I-42d AgInS2(101) on I-42d AgGaSe2(101)
functional: r2SCAN+rVV10
ideal work of separation: 1.08 J/m²
closest atomic contact across the interface: 2.53 Å
interface dipole Δ: 0.27 eV

MnCl3 (P-1)
functional: r2SCAN+U+rVV10
hole effective mass m_h* at 21° to the [1−11] axis: 6.2 mₑ
hole effective mass m_h* at 16° from [001]: 16 mₑ
hole effective mass m_h* at 10° to the [110] axis: 20 mₑ

amorphous Si0.739N0.261:H (31 at.% H, mass density 1.991 g cm⁻³)
functional: r2SCAN+rVV10
remark: a learned potential made the glass
elastic modulus: 73.800 GPa
average nearest-neighbor bond length: 2.082 Å
ΔE_f: -0.207 eV/atom
calculated pressure: -0.531 GPa

C14H18N6 (P-1)
functional: r2SCAN+rVV10
formation energy: 0.0 eV/atom